Simulation summary

Crystal, Symmetry, Case, Theory, Remark, Result
MgSb4Se7, P-3m1, (0001) surface, r2SCAN+rVV10, -, surface energy per unit area 0.16 J m⁻²
wolframite indium orthoniobate, -, positive charge carriers (holes), HSE06+SOC, -, "Seebeck coefficient (1e+18 cm⁻³ doping, 300 K) 676 uV/K; Seebeck coefficient (1e+19 cm⁻³ doping, 300 K) 478 uV/K; Seebeck coefficient (1e+20 cm⁻³ doping, 300 K) 289 uV/K; Seebeck coefficient (1e+21 cm⁻³ doping, 300 K) 148 uV/K"
Hf2Fe2Al, Cmmm, -, r²SCAN, -, Hf 5d projected DOS at the Fermi level (states/eV per Hf atom) 0.53; Fe 3d projected DOS at the Fermi level (states/eV per Fe atom) 0.64; Al 3p projected DOS at the Fermi level (states/eV per Al atom) 0.21
CuMg2Pd2Zn5, P4/mbm, -, r²SCAN, -, number of electrons in occupied 4d states per Pd atom 9.6; occupied Pd 4d band centre relative to E_F -3.72 eV; number of electrons in occupied 3d states per Cu atom 9.8; occupied Cu 3d band centre relative to E_F -3.26 eV; number of electrons in occupied 3d states per Zn atom 10; occupied Zn 3d band centre relative to E_F -7.69 eV
disodium ditungstate, Cmc2_1, -, HSE06, -, calculated min. direct gap 3.86 eV
CoFeMn8Zn2, I4/mmm, -, PBEsol, not the ground state; doubtful, lowest optical phonon frequency at Γ (imaginary shown as negative) 120.2 cm^-1
Cl6Fr2Si, Fm-3m, -, r2SCAN+rVV10, -, mean atoms-in-molecules (AIM) charge on Fr 0.89 e; mean atoms-in-molecules (AIM) charge on Si 2.86 e; mean atoms-in-molecules (AIM) charge on Cl -0.77 e
Al3PtTi2, P6_3/mmc, -, LDA, doubtful, net magnetic moment μ 0.00 Bohr magnetons per atom